DFT results

Within r2SCAN+rVV10, Sr₃US₆ (strontium uranium sulfide) (R3̄c) is found to have an electrons per atom (filled shells, U 6d) of 3.1, an electrons per atom (filled shells, U 5f) of 2.8, a band centre from the valence band top (filled shells, U 5f) of -1.31 eV, an electrons per atom (filled shells, S 3p) of 4.8 and a band centre from the valence band top (filled shells, S 3p) of -1.74 eV.
Rb₂AgCrSe₄ (rubidium silver chromium selenide) (Fddd) was studied in r2SCAN+rVV10, where its electrons per atom (filled shells, Rb 4p) equals 6.0, its band centre from the Fermi level (filled shells, Rb 4p) equals -10.81 eV, its electrons per atom (filled shells, Ag 4d) equals 9.7, its band centre from the Fermi level (filled shells, Ag 4d) equals -3.96 eV, its electrons per atom (filled shells, Cr 3d) equals 5.0 and its band centre from the Fermi level (filled shells, Cr 3d) equals -2.53 eV.
Within r2SCAN, AuInO₂ (gold indium oxide) (P6₃/mmc) is found to have an electrons per atom (filled shells, Au 5d) of 9.5, a band centre from the valence band top (filled shells, Au 5d) of -2.60 eV, an electrons per atom (filled shells, In 5s) of 0.5, a band centre from the valence band top (filled shells, In 5s) of -6.64 eV, an electrons per atom (filled shells, In 5p) of 0.7 and a band centre from the valence band top (filled shells, In 5p) of -4.92 eV.
Fe(AsF3)2(AsF6)2 (P21/c) was studied in r2SCAN+U+rVV10, where its electrons per atom (filled shells, F 2p) equals 5.5 and its band centre from the valence band top (filled shells, F 2p) equals -4.89 eV.
Within r2SCAN+rVV10, NaLiMnTe₂ (sodium lithium manganese telluride) (P3m1) is found to have an electrons per atom (filled shells, Mn 3d) of 5.4, a band centre from the valence band top (filled shells, Mn 3d) of -3.07 eV, an electrons per atom (filled shells, Te 5s) of 1.8, a band centre from the valence band top (filled shells, Te 5s) of -10.41 eV, an electrons per atom (filled shells, Te 5p) of 5.2 and a band centre from the valence band top (filled shells, Te 5p) of -1.88 eV.
NbHPo₂ (R3m) was studied in r2SCAN+rVV10, where its electrons per atom (filled shells, Nb 4d) equals 4.3, its band centre from the valence band top (filled shells, Nb 4d) equals -2.58 eV, its electrons per atom (filled shells, H 1s) equals 1.1, its band centre from the valence band top (filled shells, H 1s) equals -5.60 eV, its electrons per atom (filled shells, Po 6p) equals 4.1 and its band centre from the valence band top (filled shells, Po 6p) equals -2.61 eV.
Within r2SCAN+rVV10, PdSb₃Se₆ (P2₁/m) is found to have an electrons per atom (filled shells, Pd 4d) of 8.9, a band centre from the Fermi level (filled shells, Pd 4d) of -3.70 eV, an electrons per atom (filled shells, Sb 5s) of 1.9, a band centre from the Fermi level (filled shells, Sb 5s) of -9.12 eV, an electrons per atom (filled shells, Sb 5p) of 2.6 and an electrons per atom (filled shells, Se 4p) of 4.4.
Within r2SCAN, Rh₄Zn₃Ge (rhodium zinc germanide) (R3̄m) is found to have an electrons per atom (filled shells, Ge 4p) of 2.9 and a band centre from the Fermi level (filled shells, Ge 4p) of -4.57 eV.
intermetallic La₂AuSn₈ (P4/mmm) was studied in r2SCAN, where its electrons per atom (filled shells, Sn 5s) equals 1.6, its band centre from the Fermi level (filled shells, Sn 5s) equals -7.01 eV, its electrons per atom (filled shells, Sn 5p) equals 2.4 and its band centre from the Fermi level (filled shells, Sn 5p) equals -2.96 eV.
Within r2SCAN+rVV10, C₁₄H₁₅NO₅ (P1) is found to have an electrons per atom (filled shells, N 2p) of 3.5 and a band centre from the valence band top (filled shells, N 2p) of -7.61 eV.
K2PtAs2 (Cmcm) was studied in r2SCAN+rVV10, where its electrons per atom (filled shells, K 3p) equals 6.0, its band centre from the valence band top (filled shells, K 3p) equals -15.40 eV, its electrons per atom (filled shells, Pt 5d) equals 9.0, its band centre from the valence band top (filled shells, Pt 5d) equals -3.22 eV, its electrons per atom (filled shells, As 4s) equals 1.7 and its band centre from the valence band top (filled shells, As 4s) equals -11.24 eV.
Mg₂Rh₄Zn₂B (magnesium rhodium zinc boride) (I4/mmm) was studied in r2SCAN, where its electrons per atom (filled shells, Rh 4d) equals 8.6, its band centre from the Fermi level (filled shells, Rh 4d) equals -2.20 eV, its electrons per atom (filled shells, Zn 3d) equals 9.9, its band centre from the Fermi level (filled shells, Zn 3d) equals -7.28 eV, its electrons per atom (filled shells, B 2p) equals 2.6 and its band centre from the Fermi level (filled shells, B 2p) equals -4.61 eV.
intermetallic La₁₄YSc (P4/mmm) was studied in r2SCAN, where its electrons per atom (filled shells, La 5d) equals 2.4, its band centre from the Fermi level (filled shells, La 5d) equals -0.89 eV, its electrons per atom (filled shells, La 4f) equals 0.1, its band centre from the Fermi level (filled shells, La 4f) equals -0.55 eV, its electrons per atom (filled shells, Y 4d) equals 1.8 and its band centre from the Fermi level (filled shells, Y 4d) equals -0.76 eV.
intermetallic LaHfNi₂Al₄ (Amm2) was studied in r2SCAN, where its electrons per atom (filled shells, La 5d) equals 2.6, its band centre from the Fermi level (filled shells, La 5d) equals -2.52 eV, its electrons per atom (filled shells, La 4f) equals 0.2, its band centre from the Fermi level (filled shells, La 4f) equals -1.80 eV, its electrons per atom (filled shells, Hf 5d) equals 3.0 and its band centre from the Fermi level (filled shells, Hf 5d) equals -2.14 eV.
C₁₀H₁₁CoNO₈ (P2₁) was studied in r2SCAN+rVV10, where its electrons per atom (filled shells, N 2p) equals 3.7, its band centre from the valence band top (filled shells, N 2p) equals -6.65 eV, its electrons per atom (filled shells, H 1s) equals 0.5, its band centre from the valence band top (filled shells, H 1s) equals -7.50 eV, its electrons per atom (filled shells, Co 3d) equals 7.2 and its band centre from the valence band top (filled shells, Co 3d) equals -1.95 eV.
Pd₇SbTe₂ (I4/mmm) was studied in r2SCAN, where its electrons per atom (filled shells, Pd 4d) equals 9.3, its band centre from the Fermi level (filled shells, Pd 4d) equals -3.02 eV, its electrons per atom (filled shells, Sb 5s) equals 1.6, its band centre from the Fermi level (filled shells, Sb 5s) equals -10.27 eV, its electrons per atom (filled shells, Sb 5p) equals 3.2 and its band centre from the Fermi level (filled shells, Sb 5p) equals -4.59 eV.